DFT results

We ran r2SCAN+rVV10 on Ba₅In₂Bi₅ (C2/m, #12) (remark: metallic, and in good metals electrons carry most of the heat) and found that its Pugh's ratio B/G is 2.13, its longitudinal sound velocity is 2.66 km/s, its v_t is 1.43 km/s, its average sound velocity is 1.60 km/s, its T_D is 140 K and its minimum phonon thermal conductivity is 0.27 W/m·K.
When Sr₅Rh₂Sb (I4/mcm, #140) is calculated with r2SCAN, the Rh 4d PDOS per atom integrated over occupied states is 9.0, the DOS-weighted average of E − E_F over occupied Rh 4d states is -1.63 eV, the Sb 5s PDOS per atom integrated over occupied states is 1.8, the DOS-weighted average of E − E_F over occupied Sb 5s states is -9.23 eV, the Sb 5p PDOS per atom integrated over occupied states is 4.9 and the DOS-weighted average of E − E_F over occupied Sb 5p states is -2.40 eV.
We ran r2SCAN on HfCrC (P6̄2m, #189) and found that its magnetic moment per atom is 0.49 μB/atom.
When BaCuAg (P6̄m2, #187) is calculated with r2SCAN, the spectral position of the reflectivity minimum is 480 nm and the reflectivity at the dip is 45 %.
We ran perturbation theory (r2SCAN) on BaCu2SnTe4 (Ama2) (temperature: 300, bands: hse06, carriers: holes, doping: 19) and found that its clamped-ion permittivity ε_∞ used for AMSET transport calculations is 10.9.
When NaLi6SbO6 (R-3m) is calculated with r2SCAN, the zz component of the O electric-field-gradient tensor in its principal axis system is 7.65 ×10²¹ V/m², the EFG asymmetry parameter η at the O site is 0.30, the O quadrupolar coupling constant C_Q (absolute value) is 4.74 MHz and the frequency of the uppermost O NQR line is 1.40 MHz.
We ran r2SCAN+rVV10 with HSE06 band edges on the Se_{Cd} defect in ordered CdTe₀.₂₅Se₀.₇₅ (R3m, #160) (3a site at x = 0, y = 0, z = 0.49, growth conditions giving the lowest defect formation energy) (remark: further charges may be stable) and found that its energy of defect formation with the Fermi level at the gap centre is 2.27 eV.
We ran r2SCAN on Er4Rh7Sb6 (Im-3m) and found that its closest Rh–Sb contact distance is 2.69 Å and its closest Er–Rh contact distance is 3.07 Å.
When the Li_{Mg} defect in ordered MgBr₀.₅Cl₁.₅ (R3̄m, #166) (Wyck. 3a, frac. coords. 0 0 0) is calculated with r2SCAN+rVV10 with HSE06 band edges (remark: further charges may be stable), the (0/−) thermodynamic transition level above the valence band edge is 1.52 eV and the (0/−) thermodynamic transition level below the conduction band edge is 5.00 eV.
When MgGa₂SiN₄ (I4̄2m, #121) (at p = 3 GPa) is calculated with r2SCAN, the total (electronic + ionic) dielectric constant is 8.8.
We ran r2SCAN on Ti4AlC3 (P63/mmc) and found that its incompressibility is 183 GPa.
We ran HSE06 on Ba₂Sr₆Cu₅Co₃O₂₄ (P2, #3) and found that its maximum absolute local magnetic moment on Co (atomic-sphere integration) is 2.75 μB, its maximum absolute local magnetic moment on Cu (atomic-sphere integration) is 0.73 μB and its maximum absolute local magnetic moment on O (atomic-sphere integration) is 0.55 μB.
When Sc4Ag2In5 (P2/m) is calculated with r2SCAN, the NN Ag–Ag separation is 2.73 Å, the closest Ag–In contact distance is 2.83 Å, the closest Sc–Ag contact distance is 2.97 Å and the NN In–In separation is 3.01 Å.
We ran r2SCAN on Yb3Ni (Pnma) and found that its mean atoms-in-molecules (AIM) charge on Yb is 0.71 e and its mean atoms-in-molecules (AIM) charge on Ni is -2.12 e.
When an orthorhombic BeAl₂O₄(100)/hexagonal MoSe₂(0001) stack, fit 2 is calculated with r2SCAN+rVV10 with HSE06 band edges, the valence band lineup (film measured from the substrate) is -1.53 eV and the conduction band lineup (film measured from the substrate) is 5.47 eV.
When RbMnSbCl₆ (P312, #149) is calculated with HSE06, the theoretical E_gap is 4.33 eV.